DFT results

We ran DFT (r2SCAN) on Ca5Si2N6 (C2/c) and found that its rms vibrational amplitude of calcium along a single axis at T = 298 K is 0.095 angstrom, its rms vibrational amplitude of silicon along a single axis at T = 298 K is 0.066 angstrom and its rms vibrational amplitude of nitrogen along a single axis at T = 298 K is 0.084 angstrom. We ran HISS+SOC on BaCaAg2AsP (C2/m) (remark: doubtful) and found that its conduction-band effective mass is 0.58 m_0. We ran DFT (r2SCAN) on Hg₃S₂Se (C2/c, No. 15) (on the lattice of Pb3S2Se) and found that its mean nearest-neighbour distance is 2.462 angstrom and its average nearest-neighbor distance at the 6-coordinate Hg site is 3.107 angstrom. When MoS2 (P42/mnm) is calculated with DFT-PBEsol, the calculated band gap is 0.00 eV. We ran HSE06 + SOC on electrons in the conduction band of BaCuScTeSe₂ (Cmcm, No. 63) and found that its maximum S²σ/τ at 300 K is 4.2 ×10¹⁰ W/(m K² s), its maximum S²σ/τ at 600 K is 11 ×10¹⁰ W/(m K² s) and its maximum S²σ/τ at 900 K is 20 ×10¹⁰ W/(m K² s). We ran DFT (r2SCAN) on Hf2RhIrBi2 (Pm) and found that its Rh–Bi nearest-neighbor distance is 2.74 angstrom, its Hf–Ir nearest-neighbor distance is 2.75 angstrom, its Hf–Rh nearest-neighbor distance is 2.76 angstrom and its Ir–Bi nearest-neighbor distance is 2.77 angstrom. We ran r2SCAN+rVV10 on NbTiGe (I4/mmm, No. 139) (on the lattice of NbNiGe) and found that its electronic DOS in a window of about ±0.2 eV centered on the Fermi energy is 0.713 states/eV per atom. When beta-VO(PO4) (Pnma) (at 300 K) is calculated with DFT (r2SCAN), the percentage ratio of third-order to harmonic forces under classical thermal sampling is 14, the 4ph percentage of the scattering rate of heat-carrying modes is 11 and the percentage contribution of tunneling to thermal conductivity is 9. When TaPtAl (F4̄3m, No. 216) is calculated with PET-MAD-S 1.6 (machine-learned potential), the longitudinal sound speed in the polycrystalline material is 4.644 km s⁻¹, the polycrystalline transverse sound velocity is 2.349 km s⁻¹ and the elastic Debye temperature θ_D is 296.8 K. When NaTaSe2 (R3m) is calculated with r2SCAN+rVV10, the modulus of rigidity is 49 GPa and the Young's modulus is 121 GPa. We ran r2SCAN with HSE06 band edges on the V_Mg defect in SrLaMgTaO₆ (Pc, No. 7) (in the growth that favours it most) and found that its defect formation energy E^f for a mid-gap Fermi level is 1.20 eV. We ran r2SCAN+rVV10 on Cs₃RbZn₂Cl₈ (P3̄m1, No. 164) and found that its Cs 5p electron count per atom (filled states) is 6.0, its barycentre of the filled part of the Cs 5p band referenced to the valence band edge E_v is -6.22 eV, its Rb 4p electron count per atom (filled states) is 6.0, its barycentre of the filled part of the Rb 4p band referenced to the valence band edge E_v is -8.56 eV, its Zn 3d electron count per atom (filled states) is 10 and its barycentre of the filled part of the Zn 3d band referenced to the valence band edge E_v is -4.58 eV. When ThRhSb (F4̄3m, No. 216) is calculated with DFT (r2SCAN), the B_0 is 120 GPa. When LaFCl₂ (P6₃/mmc, No. 194) (-1.6% biaxial strain in the (0001) plane) is calculated with HSE06+BSE (remark: doubtful), the E_b (lowest direct exciton) is 1.368 eV, the optical gap (lowest bright exciton) is 4.833 eV and the index of refraction n at a wavelength of 589 nm accounting for electron-hole attraction is 1.872. We ran DFT (r2SCAN) on wurtzite AlP and found that its modulus of rigidity is 50.1 GPa, its Young's modulus is 127 GPa, its Poisson coefficient is 0.27, its density ρ is 2.34 g/cm³, its bulk modulus is 90.3 GPa and its universal anisotropic index is 0.20. In the lab, AlP (F-43m) shows a bulk modulus of 95 GPa. In the lab, AlP (zincblende, F-43m) shows a density of 2.401 g/cm³. When RuAsTe (P2₁/c, No. 14) is calculated with DFT (r2SCAN), the total magnetic moment per atom is 0.00 Bohr magnetons per atom. We ran r2SCAN+rVV10 shifted to the HSE06 gap on RbTl2Br4 (P2/m) and found that its n_b(589 nm) is 1.82, its refractive index (589 nm, 54° from c) is 2.08 and its RI at 589 nm (vibration direction 35° from a) is 2.14. We ran DFT-PBEsol on Sc2MnCuCd4 (Amm2) and found that its electronic DOS in a window of about ±0.2 eV centered on the Fermi energy is 0.684 states/eV per atom, its spin polarisation near the Fermi level is -16.29 % and its highest spin magnetic moment among all atomic sites is 3.307 μ_B. We ran DD-RSH-CAM on Cd₃ZnSe₄ (P4̄m2, No. 115) and found that its calculated band gap is 2.08 eV. When the Ag_Zn defect in kesterite-type Ag₂ZnGeS₄ (in the growth that favours it most) is calculated with r2SCAN with HSE06 band edges (remark: further charges may be stable), the E_f(q = -1, E_F = E_VBM) is 1.20 eV, the E_f(q = -2, E_F = E_VBM) is 4.10 eV and the E_f(q = -3, E_F = E_VBM) is 6.31 eV. When the In₀.₆₂₅Ga₀.₃₇₅As₀.₈₁₂₅P₀.₁₈₇₅/Al₀.₆₂₅In₀.₃₇₅As interface, (001) orientation, at the in-plane lattice constant of InP is calculated with HSE06 + SOC, the conduction band offset (Al0.625In0.375As relative to In0.625Ga0.375As0.8125P0.1875) is 0.669 eV, the valence band offset (In0.625Ga0.375As0.8125P0.1875 relative to Al0.625In0.375As) is 0.217 eV, the calculated bandgap of In₀.₆₂₅Ga₀.₃₇₅As₀.₈₁₂₅P₀.₁₈₇₅ is 0.725 eV and the calculated bandgap of Al0.625In0.375As is 1.61 eV. When Hf₂TiNi₉ (P4/mmm, No. 123) is calculated with DFT (r2SCAN), the Fermi-level DOS projected onto Hf 5d orbitals (per eV per Hf atom) is 0.057, the Fermi-level DOS projected onto Ti 3d orbitals (per eV per Ti atom) is 0.36 and the Fermi-level DOS projected onto Ni 3d orbitals (per eV per Ni atom) is 0.070. When Nb₂WTe₄Se₂ (R3m, No. 160) is calculated with r2SCAN+rVV10, the W–Se nearest-neighbor distance is 2.59 angstrom and the Nb–Te nearest-neighbor distance is 2.78 angstrom. When Hf₂CuAu (P4mm, No. 99) is calculated with DFT (r2SCAN), the free-carrier plasma frequency is 4.46 eV, the √⟨v_F²⟩ is 5.04 ×10⁵ m/s, the ρλ is 13.2 ×10⁻¹⁶ Ω m², the lowest plasma frequency ω_p is 3.71 eV, the ω_p,max is 4.79 eV and the ρλ product along the best axis is 11.4 ×10⁻¹⁶ Ω m². When C₈H₂₀N₂O₂Sn (Aea2, No. 41) is calculated with r2SCAN+rVV10, the mean atoms-in-molecules (AIM) basin volume for N is 9.1 Å³, the mean atoms-in-molecules (AIM) basin volume for H is 6.8 Å³, the mean atoms-in-molecules (AIM) basin volume for Sn is 31.1 Å³, the mean atoms-in-molecules (AIM) basin volume for C is 8.2 Å³ and the mean atoms-in-molecules (AIM) basin volume for O is 15.4 Å³. When Ru₂VO₆ (Pnnm, No. 58) is calculated with r2SCAN+U, the largest atomic magnetic moment is 0.91 μ_B, the saturation magnetic polarisation J_s is 0.00 T and the energy of the lowest non-ferromagnetic order relative to the ferromagnetic state is -47 meV per magnetic atom. We ran r2SCAN+rVV10 on Tl₃Dy₂ErTe₆ (C2/m, No. 12) and found that its formation energy per atom is -1.23 eV atom⁻¹. When MnPtNi₄ (Cmmm, No. 65) (+0.75% uniaxial strain along [100]) is calculated with DFT-PBEsol (remark: without LO-TO splitting), the ω_max(Γ) is 268 cm⁻¹. When Hg₁₃Se₂ (C2/m, No. 12) is calculated with r2SCAN, with faces that a learned potential relaxed and DFT didn't, the energy of formation of a 5 nm nanocrystal based on surface slabs optimised with an ML potential instead of DFT is 0.069 eV atom⁻¹. When MgGaF₅ (Immm, No. 71) is calculated with hybrid DFT (HSE06), the calculated band gap is 8.07 eV. We ran DFT (r2SCAN) on a (110)-oriented NbCoRuZn surface (F4̄3m, No. 216) (NbCoRuZn-terminated, with NbCoRuZn beneath) and found that its displacement of surface niobium atoms away from the middle of the slab is -0.05 angstrom, its displacement of surface cobalt atoms away from the middle of the slab is -0.08 angstrom, its displacement of surface ruthenium atoms away from the middle of the slab is -0.02 angstrom and its displacement of surface zinc atoms away from the middle of the slab is 0.18 angstrom. We ran r2SCAN with dielectric-dependent hybrid r2SCAN band edges on the epitaxial Nd₂O₃/Si (111) interface (remark: this method failed its lab check; 4f levels left out) and found that its hole barrier height is 2.83 eV and its internal photoemission threshold is 3.33 eV.